Computed values

Compound  Symmetry  Theory  VBM splitting between the two spin channels [eV]  Separation of the spin-resolved conduction band edges E_c↑ and E_c↓ [eV]  Z(VBM)  Quasiparticle residue at the bottom of the conduction band
rhombohedral MnWO3  R-3  GW (G0W0@HSE06)  2.09  0.69  0.72  0.74